Computed values

Compound  Space group  System  Theory  Lowest zone-centre optic mode frequency (negative when imaginary) [1/cm]  Phonon-limited in-plane resistivity ρ_ab at 300 K [micro-ohm cm]  Phonon-limited resistivity along the c axis at 300 K [micro-ohm cm]  λ  Electron mean free path λ (300 K) [nm]
Pt2GeSi  P4/mmm  in the unit cell of Ru2GeSi  DFT (PBEsol)  87.97  11.49  11.82  0.597  8.512